Simulation summary

At the r2SCAN+U+rVV10 level, Cs3CrCl7 [P21/c] shows a cesium 5p occupation number per atom of 6.0, a band center ε_5p − EF of occupied Cs states of -6.09 eV, a chromium 3d occupation number per atom of 4.5, a band center ε_3d − EF of occupied Cr states of -2.58 eV, a chlorine 3p occupation number per atom of 5.5 and a band center ε_3p − EF of occupied Cl states of -1.41 eV.

According to r²SCAN, VCrRhPt [I-4m2] has a vanadium 3d occupation number per atom of 3.8, a band center ε_3d − EF of occupied V states of -1.91 eV, a chromium 3d occupation number per atom of 5.0, a band center ε_3d − EF of occupied Cr states of -1.98 eV, a rhodium 4d occupation number per atom of 8.3 and a band center ε_4d − EF of occupied Rh states of -2.92 eV.

According to r²SCAN, AgAsS2 [P21, No. 4] has a silver 4d occupation number per atom of 9.9, a DOS-weighted average of E − E_VBM over occupied Ag 4d states of -3.27 eV, an arsenic 4s occupation number per atom of 1.8, a DOS-weighted average of E − E_VBM over occupied As 4s states of -10.49 eV, an arsenic 4p occupation number per atom of 2.7 and a sulfur 3p occupation number per atom of 4.6.

At the r2SCAN+rVV10 level, TlLa7Cl12 [R-3] shows a lanthanum 5d occupation number per atom of 1.7, a DOS-weighted average of E − E_VBM over occupied La 5d states of -3.61 eV, a lanthanum 4f occupation number per atom of 0.2, a DOS-weighted average of E − E_VBM over occupied La 4f states of -3.25 eV, a thallium 6s occupation number per atom of 1.2 and a DOS-weighted average of E − E_VBM over occupied Tl 6s states of -6.96 eV.

At the r2SCAN+rVV10 level, K2Pd2Tl [R-3m, No. 166] shows a thallium 6p occupation number per atom of 2.1 and a band center ε_6p − EF of occupied Tl states of -2.42 eV.

According to r2SCAN+rVV10, K4Y3SbSe8 [R-3m, No. 166] has a potassium 3p occupation number per atom of 6.0, a DOS-weighted average of E − E_VBM over occupied K 3p states of -13.50 eV, an yttrium 4d occupation number per atom of 1.7, an antimony 5s occupation number per atom of 1.9, a DOS-weighted average of E − E_VBM over occupied Sb 5s states of -7.75 eV and an antimony 5p occupation number per atom of 2.3.

At the r2SCAN+U+rVV10 level, C4H12Cu3Mo2N2O10 [P-1, No. 2] shows a nitrogen 2p occupation number per atom of 3.8, a DOS-weighted average of E − E_VBM over occupied N 2p states of -5.88 eV, a hydrogen 1s occupation number per atom of 0.6, a DOS-weighted average of E − E_VBM over occupied H 1s states of -5.96 eV, a copper 3d occupation number per atom of 9.2 and a DOS-weighted average of E − E_VBM over occupied Cu 3d states of -2.26 eV.

At the r²SCAN level, LaCo2SbAs [P4/nmm, No. 129] shows an arsenic 4p occupation number per atom of 3.5 and a band center ε_4p − EF of occupied As states of -3.94 eV.

According to r²SCAN, La4PtGa [P21/m, No. 11] has a gallium 4s occupation number per atom of 1.3, a band center ε_4s − EF of occupied Ga states of -5.76 eV, a gallium 4p occupation number per atom of 2.2 and a band center ε_4p − EF of occupied Ga states of -1.12 eV.

According to r²SCAN, ScZr3C2Te2 [P3m1] has a tellurium 5p occupation number per atom of 4.4 and a band center ε_5p − EF of occupied Te states of -3.81 eV.

At the r²SCAN level, RbK2CuF8 [P2/m, No. 10] shows a fluorine 2p occupation number per atom of 5.6 and a DOS-weighted average of E − E_VBM over occupied F 2p states of -1.75 eV.

At the r²SCAN level, LiEu3SiO4Cl3 [Pmna, No. 53] shows an oxygen 2p occupation number per atom of 5.0, a DOS-weighted average of E − E_VBM over occupied O 2p states of -6.10 eV, a chlorine 3p occupation number per atom of 5.5 and a DOS-weighted average of E − E_VBM over occupied Cl 3p states of -6.15 eV.

According to r²SCAN, NaTl2Rh3O8 [R3m, No. 160] has a thallium 6s occupation number per atom of 1.1, a band center ε_6s − EF of occupied Tl states of -5.18 eV, a thallium 6p occupation number per atom of 0.7, a band center ε_6p − EF of occupied Tl states of -4.43 eV, a rhodium 4d occupation number per atom of 7.2 and a band center ε_4d − EF of occupied Rh states of -2.49 eV.

According to r2SCAN+rVV10, RbInAl2Br8 [R-3] has a rubidium 4p occupation number per atom of 6.0, a DOS-weighted average of E − E_VBM over occupied Rb 4p states of -9.89 eV, an indium 5s occupation number per atom of 2.0, a DOS-weighted average of E − E_VBM over occupied In 5s states of -1.90 eV, an indium 5p occupation number per atom of 0.7 and an aluminum 3p occupation number per atom of 1.6.

At the r²SCAN level, Ba2NiAgN [P4/mmm] shows a barium 5p occupation number per atom of 6.0, a band center ε_5p − EF of occupied Ba states of -14.05 eV, a nickel 3d occupation number per atom of 8.6, a band center ε_3d − EF of occupied Ni states of -2.27 eV, a silver 4d occupation number per atom of 9.9 and a band center ε_4d − EF of occupied Ag states of -5.32 eV.

At the r²SCAN level, Ca2Zn3In5 [Ibam, No. 72] shows a zinc 3d occupation number per atom of 10, a band center ε_3d − EF of occupied Zn states of -7.62 eV, an indium 5s occupation number per atom of 1.3, a band center ε_5s − EF of occupied In states of -5.78 eV, an indium 5p occupation number per atom of 2.8 and a band center ε_5p − EF of occupied In states of -2.82 eV.

According to r2SCAN+rVV10, C13H8Br3CuN2O [Pc, No. 7] has a nitrogen 2p occupation number per atom of 3.8, a DOS-weighted average of E − E_VBM over occupied N 2p states of -6.52 eV, a hydrogen 1s occupation number per atom of 0.6, a DOS-weighted average of E − E_VBM over occupied H 1s states of -7.43 eV, a copper 3d occupation number per atom of 9.8 and a DOS-weighted average of E − E_VBM over occupied Cu 3d states of -1.05 eV.

According to r²SCAN, NaCaPaO4 [Imma, No. 74] has a protactinium 6d occupation number per atom of 1.6, a DOS-weighted average of E − E_VBM over occupied Pa 6d states of -2.60 eV, a protactinium 5f occupation number per atom of 1.5, a DOS-weighted average of E − E_VBM over occupied Pa 5f states of -1.32 eV, an oxygen 2p occupation number per atom of 4.9 and a DOS-weighted average of E − E_VBM over occupied O 2p states of -1.65 eV.

According to r²SCAN, NbV5Ga2 [Pbam, No. 55] has a niobium 4d occupation number per atom of 4.5, a band center ε_4d − EF of occupied Nb states of -2.07 eV, a vanadium 3d occupation number per atom of 3.9, a band center ε_3d − EF of occupied V states of -1.46 eV, a gallium 4s occupation number per atom of 1.1 and a band center ε_4s − EF of occupied Ga states of -7.26 eV.

According to r²SCAN, YAgHfS4 [Imma, No. 74] has a silver 4d occupation number per atom of 9.8, a DOS-weighted average of E − E_VBM over occupied Ag 4d states of -2.96 eV, an yttrium 4d occupation number per atom of 1.7, a hafnium 5d occupation number per atom of 2.5, a sulfur 3p occupation number per atom of 4.8 and a DOS-weighted average of E − E_VBM over occupied S 3p states of -2.70 eV.

According to r²SCAN, Ag12Zn3In [P4/mmm, No. 123] has an indium 5p occupation number per atom of 2.7 and a band center ε_5p − EF of occupied In states of -3.37 eV.

According to r²SCAN, Ca2Pt4CuSn3 [P-4m2, No. 115] has a platinum 5d occupation number per atom of 9.2, a band center ε_5d − EF of occupied Pt states of -3.61 eV, a copper 3d occupation number per atom of 9.8, a band center ε_3d − EF of occupied Cu states of -2.58 eV, a tin 5s occupation number per atom of 1.5 and a band center ε_5s − EF of occupied Sn states of -8.09 eV.

According to r²SCAN, YMgInAl [Pmmm] has an yttrium 4d occupation number per atom of 2.6, a band center ε_4d − EF of occupied Y states of -1.81 eV, an indium 5s occupation number per atom of 1.2, a band center ε_5s − EF of occupied In states of -5.75 eV, an indium 5p occupation number per atom of 2.5 and a band center ε_5p − EF of occupied In states of -2.49 eV.

According to r²SCAN, Y6SnAs3S2 [C2/m, No. 12] has an yttrium 4d occupation number per atom of 2.0, a tin 5s occupation number per atom of 1.3, a band center ε_5s − EF of occupied Sn states of -7.41 eV, a tin 5p occupation number per atom of 3.2, a band center ε_5p − EF of occupied Sn states of -1.65 eV and an arsenic 4s occupation number per atom of 1.5.

At the r²SCAN level, HfTi2Pd4As4 [Pm, No. 6] shows a hafnium 5d occupation number per atom of 3.1, a band center ε_5d − EF of occupied Hf states of -3.28 eV, a titanium 3d occupation number per atom of 2.9, a band center ε_3d − EF of occupied Ti states of -2.22 eV, a palladium 4d occupation number per atom of 9.2 and a band center ε_4d − EF of occupied Pd states of -3.79 eV.

At the r2SCAN+rVV10 level, Ag5Au2Te4 [C2/m, No. 12] shows a tellurium 5p occupation number per atom of 4.5 and a band center ε_5p − EF of occupied Te states of -2.82 eV.

According to r2SCAN+rVV10, Cs2NbI5Br [I4mm, No. 107] has a bromine 4p occupation number per atom of 5.3 and a DOS-weighted average of E − E_VBM over occupied Br 4p states of -3.29 eV.

At the r²SCAN level, Sc10As3Se3 [P-62m] shows a scandium 3d occupation number per atom of 2.1, a band center ε_3d − EF of occupied Sc states of -1.95 eV, an arsenic 4s occupation number per atom of 1.6, a band center ε_4s − EF of occupied As states of -11.89 eV, an arsenic 4p occupation number per atom of 4.0 and a band center ε_4p − EF of occupied As states of -3.79 eV.

According to r²SCAN, Pd4SnB [Cmc21, No. 36] has a palladium 4d occupation number per atom of 9.3, a band center ε_4d − EF of occupied Pd states of -3.40 eV, a tin 5s occupation number per atom of 1.4, a band center ε_5s − EF of occupied Sn states of -8.10 eV, a tin 5p occupation number per atom of 2.6 and a band center ε_5p − EF of occupied Sn states of -3.79 eV.

According to r²SCAN, Nb5Al4 [P63/mcm] has a niobium 4d occupation number per atom of 4.4, a band center ε_4d − EF of occupied Nb states of -2.02 eV, an aluminum 3p occupation number per atom of 2.1 and a band center ε_3p − EF of occupied Al states of -2.72 eV.

According to r²SCAN, Zr2Mo4In3C3 [C2/c, No. 15] has an indium 5p occupation number per atom of 2.2, a band center ε_5p − EF of occupied In states of -3.37 eV, a carbon 2p occupation number per atom of 3.1 and a band center ε_2p − EF of occupied C states of -4.87 eV.

At the r2SCAN+rVV10 level, TlBaTaS4 [Pnma, No. 62] shows a thallium 6s occupation number per atom of 1.9, a DOS-weighted average of E − E_VBM over occupied Tl 6s states of -3.91 eV, a thallium 6p occupation number per atom of 0.8, a barium 5p occupation number per atom of 6.0, a DOS-weighted average of E − E_VBM over occupied Ba 5p states of -11.98 eV and a tantalum 5d occupation number per atom of 3.7.